[MS2] TlPbGaBr6 in P3: volume = 33.9 Å³ per atom